hexagonal LiPtAs (P6₃/mmc) / r²SCAN / unit cell volume (6 atoms): 90.78 Å³ / volume per atom: 15.13 Å³
orthorhombic Cs₂RbLiSn₄ (Cmcm) / r²SCAN / unit cell volume: 1457 Å³ / number of atoms in the cell: 32 / volume per atom: 45.54 Å³
hexagonal LiMgBi (P6₃mc) / PET-OMAD-S+D3(BJ) (machine-learned potential) / unit cell volume: 140.9 Å³ / number of atoms in the cell: 6
rhombohedral V₄Al (R3̄m) / r²SCAN / unit cell volume (hexagonal axes, 60 atoms): 846.0 Å³ / volume per atom: 14.10 Å³